| Compound | Symmetry | Theory | Result |
|---|---|---|---|
| YSc₂InN | No. 123 | r2SCAN meta-GGA | conventional cell volume (Z = 1) 96.30 Å³ |
| YMgAu | P-62m | r2SCAN meta-GGA | conventional cell volume 203.0 Å³; number of formula units Z 3 |
| WSn₂ | No. 180 | DFT (PBE) | conventional cell volume 179.4 Å³; number of formula units Z 3; volume per atom 19.93 Å³ |
| Tl3Mn2HfSe6 | C2/m | r2SCAN+rVV10 | conventional cell volume (Z = 2) 591.1 Å³; volume per atom 24.63 Å³ |
| Cs2Ti4O9 | C2/m | r2SCAN meta-GGA | conventional cell volume (Z = 4) 900.6 Å³; volume per atom 15.01 Å³ |
| Ta₃Fe₃Co₅Sn | No. 8 | PET-OMat-S (machine-learned potential) | conventional cell volume 314.3 Å³; number of atoms in the cell 24 |
| CaPd₃P₁₆F₄₈ | No. 160 | r2SCAN+rVV10 | conventional cell volume (hexagonal axes) 3303 Å³; number of formula units Z 3 |
| SrRhSb | No. 194 | DFT (PBEsol) | conventional cell volume 154.5 Å³; number of formula units Z 2; volume per atom 25.75 Å³ |
| In₄Ga₃P₆As | No. 160 | DFT (PBE) | conventional cell volume (hexagonal axes, Z = 3) 1046 Å³; volume per atom 24.91 Å³ |
| Ta₆Nb | No. 148 | BEEF-vdW | conventional cell volume (hexagonal axes, Z = 3) 384.9 Å³ |
| KZrSe₂F | No. 11 | SevenNet-l3i5+D3(BJ) (machine-learned potential) | conventional cell volume 248.4 Å³; number of atoms in the cell 10; volume per atom 24.84 Å³ |
| C15 LaNi₂ | - | DFT (PBE) | conventional cell volume 401.0 Å³; number of atoms in the cell 24 |
| Ir₆Pt₄NiPd | No. 2 | r2SCAN+rVV10 | conventional cell volume 170.3 Å³; number of atoms in the cell 12 |
| ordered Ga₀.₅Al₀.₅N | No. 31 | DFT-LDA | conventional cell volume 85.48 Å³; number of atoms in the cell 8 |
| PrCu₂Sn₂ | No. 129 | r2SCAN meta-GGA | conventional cell volume (10 atoms) 210.7 Å³; volume per atom 21.07 Å³ |
| Cs₂LiAlCl₆ | No. 164 | PET-OMat-S (machine-learned potential) | conventional cell volume 289.8 Å³; number of atoms in the cell 10; volume per atom 28.98 Å³ |
| V₄GeC₂P | No. 187 | r2SCAN meta-GGA | conventional cell volume 91.12 Å³; number of formula units Z 1 |
| Fe₅NiGa₂ | No. 139 | HSE06 hybrid DFT | conventional cell volume 206.6 Å³; number of atoms in the cell 16; volume per atom 12.91 Å³ |
| MoCrSe₆ | No. 6 | rVV10 | conventional cell volume (Z = 1) 232.9 Å³; volume per atom 29.11 Å³ |
| MoSiC₂ | No. 186 | r2SCAN meta-GGA | conventional cell volume (8 atoms) 92.98 Å³; volume per atom 11.62 Å³ |
| CaAc3 | P63/mmc | r2SCAN meta-GGA | conventional cell volume 362.1 Å³; number of formula units Z 2 |
| Cr4In | I4/m | DFT-LDA | conventional cell volume 124.7 Å³; number of atoms in the cell 10 |
| MgTi2P2O10 | P21/c | DFT (PBEsol) | conventional cell volume 347.9 Å³; number of atoms in the cell 30 |
| Mg3HgSe2Te2 | Pmmm | r2SCAN meta-GGA | conventional cell volume 195.1 Å³; number of formula units Z 1 |
| CuVO3 | Im-3 | r2SCAN meta-GGA | conventional cell volume (40 atoms) 376.0 Å³ |
| Cu2MgI4 | I-42m | r2SCAN meta-GGA | conventional cell volume 457.9 Å³; number of formula units Z 2 |
| Au₂Al₂SSe₃ | No. 5 | DFT (PBEsol) | conventional cell volume 358.4 Å³; number of formula units Z 2 |
| La2VTe4 | P21/m | r2SCAN+rVV10 | conventional cell volume 432.2 Å³; number of formula units Z 2; volume per atom 30.87 Å³ |
| LaCo₃Si₂ | No. 191 | r2SCAN meta-GGA | conventional cell volume 85.50 Å³; number of atoms in the cell 6 |
| Ni₅CoSe₈ | No. 216 | r2SCAN meta-GGA | conventional cell volume 1000 Å³; number of atoms in the cell 56 |
| SnMoS₄ | No. 187 | rev-vdW-DF2 | conventional cell volume (6 atoms) 119.9 Å³; volume per atom 19.98 Å³ |
| Li₂La₂Sb₃As | No. 99 | r2SCAN meta-GGA | conventional cell volume 204.1 Å³; number of formula units Z 1 |